Simulation summary

compound	symmetry	theory	result
HgGe2S2	R-3m	r2SCAN+rVV10	band centre from the valence band top (filled shells, S 3p) -4.67 eV
AgFr2SbCl6	Fm-3m	r2SCAN+rVV10	band centre from the valence band top (filled shells, Cl 3p) -3.27 eV
RbAgCeCl6	P-31c	r2SCAN+rVV10	band centre from the valence band top (filled shells, Ce 4f) -1.66 eV; electrons per atom (filled shells, Cl 3p) 5.4; band centre from the valence band top (filled shells, Cl 3p) -2.27 eV
KTlBe2Cl6	C2/c	r2SCAN+rVV10	band centre from the valence band top (filled shells, Cl 3p) -1.81 eV
Ga2ZnTe4	I-42m	r2SCAN+rVV10	band centre from the valence band top (filled shells, Te 5s) -11.08 eV; electrons per atom (filled shells, Te 5p) 4.4; band centre from the valence band top (filled shells, Te 5p) -2.54 eV
Sn3Hg2S8	C2/m	r2SCAN+rVV10	band centre from the valence band top (filled shells, S 3p) -2.20 eV
InMnTlI4	P21/m	r2SCAN+U+rVV10	band centre from the valence band top (filled shells, In 5s) -2.68 eV; electrons per atom (filled shells, In 5p) 0.9; electrons per atom (filled shells, I 5p) 5.4; band centre from the valence band top (filled shells, I 5p) -1.88 eV
UCs2Sb2S6	C2/m	r2SCAN+rVV10	band centre from the valence band top (filled shells, Sb 5s) -8.43 eV; electrons per atom (filled shells, Sb 5p) 2.7; electrons per atom (filled shells, S 3p) 4.5; band centre from the valence band top (filled shells, S 3p) -1.99 eV
CdHoCsTe3	Cmcm	r2SCAN+rVV10	band centre from the valence band top (filled shells, Te 5s) -10.52 eV; electrons per atom (filled shells, Te 5p) 4.9; band centre from the valence band top (filled shells, Te 5p) -1.85 eV
Al5CuTe8	F-43m	r2SCAN+rVV10	band centre from the valence band top (filled shells, Te 5p) -2.77 eV
MnPb3Cl8	C222	r2SCAN+U+rVV10	band centre from the valence band top (filled shells, Cl 3p) -2.36 eV